DFT results

According to r2SCAN with HSE06 band edges, a Ti3Hf gate on amorphous SiO2 (remark: a learned potential made the glass; doubtful) has a hole barrier height of 5.54 eV.

According to r2SCAN with HSE06 band edges, Pd on amorphous Al2O3 (remark: a learned potential made the glass; doubtful) has a hole barrier height of 3.34 eV.